DFT (r2SCAN) run on ScZr4Rh (space group No. 12) finished: shortest Zr–Rh distance = 2.66 Å, shortest Sc–Rh distance = 3.00 Å
r2SCAN+rVV10 run on C6H6CaCl2N2O (space group No. 7) finished: shortest H–Cl distance = 2.29 Å
DFT (r2SCAN) run on YbFe2Al10 (space group No. 63) finished: shortest Fe–Al distance = 2.49 Å, nearest-neighbour spacing d(Al–Al) = 2.54 Å, shortest Yb–Al distance = 3.07 Å
DFT (r2SCAN) run on Sc3P2Se (space group P-3m1) finished: shortest Sc–P distance = 2.59 Å, shortest Sc–Se distance = 2.80 Å
r2SCAN+U+rVV10 run on Ga2VBr2Cl6 (space group No. 147) finished: shortest Ga–Cl distance = 2.23 Å, shortest Ga–Br distance = 2.25 Å, shortest V–Cl distance = 2.50 Å
DFT (r2SCAN) run on beta-MgAgSb finished: shortest Mg–Sb distance = 2.88 Å, shortest Ag–Sb distance = 2.92 Å
r2SCAN+rVV10 run on BaSe3 (space group Cmcm) finished: nearest-neighbour spacing d(Se–Se) = 2.37 Å, shortest Ba–Se distance = 3.27 Å
r2SCAN+rVV10 run on Rb4AgAuP2 (space group No. 12) finished: shortest Au–P distance = 2.41 Å, shortest Ag–P distance = 2.44 Å, shortest Rb–P distance = 3.45 Å
r2SCAN+U run on Cr2V2OF6 (space group No. 227) finished: shortest V–F distance = 2.03 Å, shortest Cr–O distance = 2.20 Å
r2SCAN+rVV10 run on SrCaIrSi (space group No. 160) finished: shortest Ir–Si distance = 2.37 Å, shortest Ca–Si distance = 3.07 Å, shortest Sr–Ir distance = 3.22 Å